First-principles data

non-crystalline GaAsTe (atomic ratio Ga:As:Te = 14:41:45) | r2SCAN+D3 (remark: a learned potential made the glass) | ΔE_form: -0.014 eV atom⁻¹
half-Heusler HfCoSb (space group F-43m), at 600 K | r²SCAN | lattice component of thermal conductivity (κ_l): 10 W m⁻¹ K⁻¹ | isotopically pure κ_ph: 11 W m⁻¹ K⁻¹ | lattice thermal conductivity at a grain size of 100 nm: 7.4 W m⁻¹ K⁻¹ | thermal diffusivity due to phonons: 4.7 mm²/s | isochoric heat capacity Cv: 2.23 MJ/(m³ K) | heat-capacity-weighted relative anharmonic linewidth (% of phonon frequency): 1.1
Zn4Ga4Al3 intermetallic (space group P-1, #2) | r²SCAN | C44: 22.9 GPa | C55: 22.0 GPa | C66: 7.5 GPa | C14: -5.2 GPa | C15: 1.0 GPa | C16: 1.5 GPa
Pt2Te (platinum telluride) (space group Cmcm, #63) | r2SCAN+rVV10 | DOS at E_F with SOC: 0.72 per eV per atom
KBi2CuS4 (potassium bismuth copper sulfide) (space group Cmc21, #36), Cu vacancy (V_Cu), Δμ at the growth limit of lowest defect ΔH_f | r2SCAN with HSE06 band edges (remark: further charges may be stable) | formation energy at the VBM for charge state +1: 1.07 eV | formation energy at the VBM for charge state 0: 0.92 eV | formation energy at the VBM for charge state -1: 1.09 eV
Cu2Au3In intermetallic (space group Cmmm, #65) | r²SCAN | (ρλ)_max (worst transport axis): 9.62 ×10⁻¹⁶ Ω m²
Ca2MnPt7P3 (calcium manganese platinum phosphide) (space group I-4m2, #119) | r²SCAN | C11: 235 GPa | C12: 118 GPa | C13: 130 GPa | C33: 244 GPa | C44: 58.2 GPa | C66: 55.3 GPa
La4SnS3 (space group I4/mmm) | r2SCAN+rVV10 | DOS at E_F with SOC: 0.39 per eV per atom
CoRh2Ir (space group I-4m2) | r²SCAN | enthalpy of formation: 0.00 eV atom⁻¹
Th6AsSe2S3 (space group C2/m, #12) | r²SCAN | occupied As 4p band centre relative to E_F: -3.36 eV | Se 4p electron count per atom (filled states): 4.3 | occupied Se 4p band centre relative to E_F: -4.99 eV | S 3p electron count per atom (filled states): 4.2 | occupied S 3p band centre relative to E_F: -5.44 eV
YbNi2Zn3 intermetallic (space group P6/mmm, #191) | r²SCAN | mean Bader effective charge Q_B of Yb: 1.41 e | mean Bader effective charge Q_B of Ni: -0.52 e | mean Bader effective charge Q_B of Zn: -0.12 e
NiPd2Sb6 (nickel palladium antimonide) (space group P-31m, #162) | r²SCAN | Ni 3d electron count per atom (filled states): 8.9 | occupied Ni 3d band centre relative to E_F: -2.20 eV | Pd 4d electron count per atom (filled states): 9.2 | occupied Pd 4d band centre relative to E_F: -3.88 eV | Sb 5s electron count per atom (filled states): 1.7 | occupied Sb 5s band centre relative to E_F: -9.33 eV
CaRh2Ge2 (space group I4/mmm) | r²SCAN | mean Bader effective charge Q_B of Ca: 1.43 e | mean Bader effective charge Q_B of Rh: -0.64 e | mean Bader effective charge Q_B of Ge: -0.08 e
Mg0.371Cd0.629Se (space group F-43m, #216), random solid solution | HSE | computed E_g (with SOC): 2.11 eV | computed E_g bowing factor: 0.39 eV
YIrPdGe2 (yttrium iridium palladium germanide) (space group I-4m2, #119) | r²SCAN | unscreened intraband plasma energy: 3.60 eV | lowest unscreened intraband plasma energy over electric-field directions: 3.30 eV | energy of the lowest plasmon mode: 15.34 eV | solar-weighted absorptance of an optically thick sample: 44 % | visible light transmission (VLT) through a 10 nm film: 31 % | width of the energy range where the principal components of Re ε differ in sign: 0.00 eV
Ba3Ca2Bi4 (space group C2/m) | r2SCAN+rVV10 | plasma frequency: 1.05 eV | root mean square (RMS) electron velocity on the Fermi surface: 2.67 ×10⁵ m/s | interconnect figure of merit ρλ: 144 ×10⁻¹⁶ Ω m² | ω_p,min: 0.38 eV | max. plasma freq.: 1.55 eV | resistivity–mean free path product along the best axis: 77.4 ×10⁻¹⁶ Ω m²
InHgSbSe (space group R3m, #160) | r²SCAN | cell volume per atom: 32.7 Å³ per atom
TaNbCr2Mo2 intermetallic (space group Imm2, #44) | PET-OMat-S (machine-learned potential) | bulk modulus B_0: 221 GPa
MgHg2Se3 (magnesium mercury selenide) (space group Cc, #9) | GGA-PBEsol | lowest optical phonon frequency at Γ (imaginary shown as negative): 19.76 cm-1
Sr2MgBi2 intermetallic (space group Cmc21, #36) | r2SCAN + spin-orbit coupling (remark: The undoped crystal's own electrons and holes change the coefficient by 10 μV/K or more up to 10¹⁸ per cm³ at 600 K and up to 10¹⁹ at 900 K, and the second set's often at heavier doping and lower temperature too. Those values hang on the gap, and on giving electrons and holes the same relaxation time. r2SCAN usually makes a gap too narrow. HSE06 gives these bands a gap of 0.47 eV) | electrical conductivity per relaxation time σ/τ of the undoped material at 300 K: 3.6e-05 ×10¹⁸ per Ω m s | electrical conductivity per relaxation time σ/τ of the undoped material at 600 K: 0.020 ×10¹⁸ per Ω m s | electrical conductivity per relaxation time σ/τ of the undoped material at 900 K: 0.21 ×10¹⁸ per Ω m s
Zr2Si (zirconium silicide) (space group I4/mcm, #140), biaxially strained by +1.6% in the (001) plane | AM05 | lowest optical phonon frequency at Γ (imaginary shown as negative): 146.2 cm-1
Pd5AuZn6 intermetallic (space group Cmmm, #65) | r²SCAN | plasma frequency: 7.12 eV | root mean square (RMS) electron velocity on the Fermi surface: 11.3 ×10⁵ m/s | interconnect figure of merit ρλ: 11.4 ×10⁻¹⁶ Ω m² | ω_p,min: 6.13 eV | max. plasma freq.: 8.74 eV | resistivity–mean free path product along the best axis: 7.98 ×10⁻¹⁶ Ω m²
Zn2Si2As3P (space group C2, #5) | r²SCAN | total (electronic + ionic) dielectric constant ε_0 for screening of a point charge: 12.2
Sc8AuGa2 (space group C2/m) | r²SCAN | (ρλ)_max (worst transport axis): 72.6 ×10⁻¹⁶ Ω m²
Pb(OH)Cl (space group C2/m), S on O's site | r2SCAN+rVV10 with HSE06 band edges | (+/0) CTL above the VBM: 0.88 eV | (+/0) CTL below the CBM: 2.91 eV | (0/2−) CTL above the VBM: 3.38 eV | (0/2−) CTL below the CBM: 0.40 eV
Ag4Zn5Sn intermetallic (space group Immm, #71) | r²SCAN | unscreened intraband plasma energy: 7.16 eV | lowest unscreened intraband plasma energy over electric-field directions: 7.10 eV | energy of the lowest plasmon mode: 10.75 eV | plasmonic figure of merit −ε′/ε″ at 633 nm: 1.4 | solar-weighted absorptance of an optically thick sample: 23 % | visible light transmission (VLT) through a 10 nm film: 31 %
Mg2TaN3 (magnesium tantalum nitride) (space group Cmc21, #36) | GGA-PBEsol | lowest optical phonon frequency at Γ (imaginary shown as negative): 131.8 cm-1 | average lattice thermal conductivity at 300 K: 29.12 W m⁻¹ K⁻¹ | directionally averaged lattice thermal conductivity at 300 K without isotope scattering: 29.77 W m⁻¹ K⁻¹
cubic BaZrO3 (space group Pm-3m) | r2SCAN+D4 | C33: 324 GPa | C44: 91.6 GPa | C66: 91.6 GPa
CrMoP2 (space group P-3m1) | rev-vdW-DF2 | average DOS within approximately ±0.4 eV of the Fermi level: 0.571 states/eV per atom
AlH6P3O12 (space group R3c, #161) | r2SCAN+rVV10 | net magnetization: 0.00 μB/atom
non-crystalline Ti28.5Nb3Pb2O66.5 | r2SCAN+rVV10 (remark: a learned potential made the glass) | mass density: 4.368 g/cc | E: 108 GPa | average coordination number of the cations: 5.74 | average bond length d_avg: 1.996 Å | per-atom formation energy: -3.17 eV atom⁻¹
YPSe3S (space group P-1, #2), F on the Se site (F_Se), lattice site 2i, frac. coords [0.08, 0.04, 0.73] | r2SCAN+rVV10 with HSE06 band edges | (+/0) CTL above the VBM: 0.82 eV | (+/0) CTL below the CBM: 1.33 eV | (0/−) CTL above the VBM: 1.20 eV | (0/−) CTL below the CBM: 0.95 eV